Experiment gives CdBaGeSe4 (orthorhombic) a band gap of 1.77 eV. We ran HSE06 on CdBaGeSe<sub>4</sub> in Ama2, No. 40 and found that its theoretical band gap is 2.50 eV.